First-principles data

Task: estimate the phonons alone in r2SCAN, at 300 K result for Si7As (P-43m).
Answer: mean free path of electrons at 300 K in r2SCAN 7.3 nm

Task: estimate the r2SCAN meta-GGA result for Rh1 Si1 V6 (Pm3̄).
Answer: density 6.93 g/cm³, energy above competing phases 23 meV/atom, cohesive energy 5.18 eV/atom and states at Fermi level 1.14 per eV per atom

Q: What does HSE06 hybrid DFT give for Ce2 Li1 N3 (Immm)?
A: The theoretical least direct gap is 1.16 eV.

Q: What does MACE-MPA-0+D3(BJ) (machine-learned potential) give for a two-dimensional (2D) nanosheet of Sb2 Te3 (bilayer, one layer rotated by 180°, Te directly above Te)?
A: The binding energy of the two layers is 0.277 J/m².

Task: estimate the r2SCAN with the coupling to phonons result for HfCuSi2 (P4/nmm).
Answer: Sommerfeld coefficient γ in r2SCAN 4.33 mJ/(mol K²)

Q: What does HSE06 hybrid DFT give for Rb2C2O4 (Pbam)?
A: The theoretical band gap is 4.7 eV.

Q: What does DFT (PBE) give for Co1 H1 Mn1 O4 (P2/m)?
A: The formation energy is -1.3 eV per atom.

Task: estimate the DFT (PBE) result for Co2 Hf1 Sc2 (I4/mmm).
Answer: net magnetic moment 0.0 μB per atom